{"formula": "Sn4AlAu5", "sg": "P-1", "xc": "r2SCAN", "energy above the convex hull [meV atom⁻¹]": 76, "cohesive energy [eV/atom]": 3.49, "electronic density of states at the Fermi level N(E_F) [per eV per atom]": 0.36, "unrenormalized Sommerfeld coefficient γ_0 [mJ/(mol K²)]": 8.6, "crystal density [g cm⁻³]": 11.43, "heat of formation with spin-orbit effects included [eV/atom]": -0.113}